[PBEsol+DMFT] orthorhombic PbSnCo₂Mn₂Zr₂ [Pmn2₁, orthorhombic], 2/2 SL (remark: doubtful: the result may owe much to the strain of another method's geometry): maximum long-time d-shell magnetic moment in the paramagnetic phase = 3.003 μ_B, maximum instantaneous local moment of a d shell = 3.239 μ_B